tetragonal MnNi2CuN (P4/mmm) by r2SCAN meta-GGA → permittivity at 633 nm (ε1) 0.19, permittivity at 633 nm (ε2) 21
tetragonal Mg5Au4Ga (P4/mmm) by r2SCAN meta-GGA → permittivity at 633 nm (ε1) -30, permittivity at 633 nm (ε2) 12